compound & symmetry & system & functional & remark & result \\
\hline
intermetallic TaAu & P4/nmm & +2.4% axial strain along [100] at fixed cross-section & PET-OMAD-S (machine-learned potential) & - & lowest optical-branch frequency at the BZ center (negative for an imaginary mode) 45.06 cm⁻¹ \\
intermetallic MnAu$_4$Bi & P4/mmm & - & r2SCAN with spin–orbit coupling & - & MCA constant -3.74 MJ/m³; anisotropy energy E$_{ani}$ -2.7 meV per magnetic atom; spin contribution to the magnetization 0.45 T \\
cubanite (CuFe$_2$S$_3$) & - & - & HSE06 & - & ε$_∞$ 10.5; real part of the refractive index 3.25; Δn 0.390; reflectance R (hν < E$_g$) 0.280; electronic part of the polarisability (α$_{el}$) 20.0 Å³ per formula unit \\
amorphous Si46Al29Zr25 oxide & - & - & r2SCAN & a learned potential made the glass & ε(0) 8.753 \\
Zn$_7$BeTeSe$_7$ & P1 & - & r2SCAN & - & shear modulus of elasticity 32 GPa; Young's modulus of elasticity 81 GPa \\
Ag$_3$(PF$_6$)F$_2$ & C222 & conduction-band electrons & r2SCAN with spin–orbit coupling & - & Seebeck coefficient (1e+18 cm⁻³ doping, 300 K) -465 uV/K; Seebeck coefficient (1e+19 cm⁻³ doping, 300 K) -270 uV/K; Seebeck coefficient (1e+20 cm⁻³ doping, 300 K) -104 uV/K; Seebeck coefficient (1e+21 cm⁻³ doping, 300 K) -23 uV/K \\
Hf3Ni3As4 & I-43d & - & r2SCAN & without LO-TO splitting & maximum zone-center phonon frequency (no LO-TO splitting) 302 cm⁻¹ \\
intermetallic Sr$_2$BaAl & P4mm & - & SevenNet-0 (machine-learned potential) & - & lowest optical-branch frequency at the BZ center (negative for an imaginary mode) 40.98 cm⁻¹ \\
intermetallic Ac$_7$Rh$_5$ & Cmcm & - & r2SCAN & - & theoretical density 9.60 g/cm3; energy relative to competing phases 53 meV/atom; cohesive energy 4.94 eV atom⁻¹; density of states at the Fermi level 0.60 per eV per atom \\
Ba4CaTi5O15 & P4/mmm & - & r2SCAN & - & distance to the convex hull 22 meV/atom; cohesive energy 6.44 eV atom⁻¹; theoretical density 5.69 g/cm3 \\
chromium technetium manganese hydride (Cr$_4$TcMn$_5$H$_{10}$) & P4/mmm & - & r2SCAN & - & magnetization M 0.00 Bohr magnetons per atom \\
silver tin selenide (Ag$_2$SnSe$_3$) & Fdd2 & - & r2SCAN+rVV10 & - & energy separation between the two highest valence bands 0.00 eV \\